Calculated properties

ordered LaI$_{2.25}$Br$_{0.75}$ (space group #25) by r2SCAN+rVV10 => ρ 5.35 g/cm³, formation energy with respect to competing phases 8 meV atom⁻¹, atomisation energy per atom 4.05 eV/atom
CaZnGe (space group #187) by r2SCAN meta-GGA => ρ 4.52 g/cm³, formation energy with respect to competing phases 19 meV atom⁻¹, atomisation energy per atom 3.08 eV/atom, electronic DOS g(E$_{F}$) 0.27 per eV per atom
Li$_{7}$TaO$_{6}$ (space group #146) by r2SCAN meta-GGA => ρ 4.22 g/cm³, formation energy with respect to competing phases 35 meV atom⁻¹, atomisation energy per atom 4.95 eV/atom
ThOs2B2 (space group I4/mmm) by r2SCAN meta-GGA => ρ 13.70 g/cm³, formation energy with respect to competing phases 127 meV atom⁻¹, atomisation energy per atom 7.36 eV/atom, electronic DOS g(E$_{F}$) 0.37 per eV per atom
Cs2NaTlF6 (space group Fm-3m) by r2SCAN meta-GGA => ρ 5.55 g/cm³, formation energy with respect to competing phases -37 meV atom⁻¹, atomisation energy per atom 3.67 eV/atom
Mn$_{7}$CrO$_{12}$ (space group #15) by r2SCAN+U => ρ 4.96 g/cm³, formation energy with respect to competing phases 2 meV atom⁻¹
K3NaTh2O6 (space group C2/c) by r2SCAN meta-GGA => ρ 5.45 g/cm³, formation energy with respect to competing phases 1 meV atom⁻¹, atomisation energy per atom 5.53 eV/atom
NaBa$_{3}$Ir$_{4}$ (space group #194) by r2SCAN+rVV10 => ρ 8.80 g/cm³, atomisation energy per atom 4.84 eV/atom, electronic DOS g(E$_{F}$) 0.32 per eV per atom
NaSrP (space group P-62m) by r2SCAN meta-GGA => ρ 3.10 g/cm³, formation energy with respect to competing phases -82 meV atom⁻¹, atomisation energy per atom 3.08 eV/atom
spinel MgV2O4 (space group Fd-3m) by DFT (PBE) => ρ 4.23 g/cm³, formation energy with respect to competing phases -7 meV atom⁻¹, atomisation energy per atom 5.94 eV/atom; vs observed: density 4.246 g/cm³ (spinel, X-ray density)
LiPd (space group #187) by r2SCAN meta-GGA => ρ 6.86 g/cm³, atomisation energy per atom 3.25 eV/atom, electronic DOS g(E$_{F}$) 0.27 per eV per atom
CuMn(PO4)2 (space group P-1) by r2SCAN meta-GGA => ρ 3.96 g/cm³, formation energy with respect to competing phases 15 meV atom⁻¹, atomisation energy per atom 5.04 eV/atom